r2SCAN+U gives La$_{2}$CrO$_{5}$ (Pnma, #62) a Pugh's ductility index (B/G) of 2.17, a P-wave velocity V$_{P}$ of 5.75 km/s, a transverse elastic wave velocity v$_{t}$ of 3.08 km/s, a v$_{m}$ of 3.44 km/s, a Θ$_{D}$ of 414 K and a κ$_{ph}$,min of 1.1 W/(m·K).
r2SCAN+U predicts that NiTi2O5 (C2/c) (remark: without LO-TO splitting) has a maximum zone-center phonon frequency (no LO-TO splitting) of 773 cm⁻¹.
r2SCAN + SOC predicts that BaV$_{2}$SiO$_{8}$ (P$\bar{3}$, #147) has a SOC-corrected r2SCAN band gap of 3.66 eV.
r2SCAN+rVV10 shifted to the HSE06 gap predicts that NaGaThCl$_{6}$ (P4$_{2}$nm, #102) has a long-wavelength index of refraction of 1.78, an electronic contribution to the dielectric constant of 3.17, a refractive index at 589 nm of 1.82, a birefringence in the long-wavelength limit of 0.027, a birefringence value (Δn) at λ = 589 nm of 0.028 and a constringence of 27.
r2SCAN shifted to the HSE06 gap gives Rb$_{2}$Pt(CO$_{3}$)$_{2}$ (C2/m, #12) a long-wavelength index of refraction of 1.69, an electronic contribution to the dielectric constant of 2.85, a refractive index at 589 nm of 1.71, a birefringence in the long-wavelength limit of 0.169, a birefringence value (Δn) at λ = 589 nm of 0.184 and a constringence of 42.
DFT (r2SCAN) predicts that GaAl2P3 (Cc) (remark: signs depend on the cell's orientation) has an electronic EO coefficient r$_{33}$^el of 1.76 pm/V, an electronic EO coefficient r$_{62}$^el of 1.21 pm/V, an electronic EO coefficient r$_{21}$^el of 1.21 pm/V, an electronic EO coefficient r$_{11}$^el of -1.20 pm/V, an electronic EO coefficient r$_{42}$^el of -0.85 pm/V and an electronic EO coefficient r$_{51}$^el of -0.85 pm/V.
DFT (r2SCAN) gives Y$_{3}$MoC$_{3}$ (Cmcm, #63) a logarithmic derivative of the magnetic moment with respect to volume of 2.00 and a bulk modulus −V(∂P/∂V) of 120 GPa.
r2SCAN+rVV10 predicts that P-43m Cu3TaSe4(110) on Pnma LaGaO3(100) has a d$_{min}$ (film–substrate) of 1.95 Å.
hybrid DFT (HSE06) gives a (100)-oriented film of WCo$_{2}$Ni (~9 Å thick ({110} of the parent tetragonal lattice), outermost Co replaced by Pt) a work function of 5.38 eV.
DFT (r2SCAN) gives RaRhCuH$_{6}$ (P6$_{3}$/m, #176) a calculated band gap E$_{g}$ of 1.30 eV.
r2SCAN+rVV10 gives AgSe$_{5}$ (Cc, #9) a V$_{zz}$(Ag) of -6.01 ×10²¹ V/m² and a quadrupole asymmetry parameter for silver of 0.55.
r2SCAN+U predicts that AgMnF6 (P-1) has a Curie transition temperature of 48 K, a T$_{MFA}$ of 79 K, a Weiss temperature θ$_{W}$ of -49 K, a bandwidth of the spin-wave dispersion of 42 meV, a spin-wave stiffness constant D of 61 meV Å² and an exchange constant A of 0.48 pJ/m.
r2SCAN+rVV10 gives InGeF$_{5}$ (C2/m, #12) a 4p orbital population per Ge atom (occupied states) of 0.7, a centroid of the occupied Ge 4p PDOS (E$_{VBM}$ = 0) of -4.46 eV, a 2p orbital population per F atom (occupied states) of 5.6 and a centroid of the occupied F 2p PDOS (E$_{VBM}$ = 0) of -3.64 eV.
WC gives Ti3Fe2Zn (P4/mmm) a density of electronic states g(E) within roughly 0.4 eV on either side of the Fermi level of 0.649 states/eV per atom.
r2SCAN+rVV10 gives Zr$_{2}$PSe$_{2}$ (R$\bar{3}$m, #166) a bulk elastic modulus of 50 GPa.
DFT (r2SCAN) predicts that ZrNiPd (C2/m) has a formation enthalpy of -0.55 eV atom⁻¹.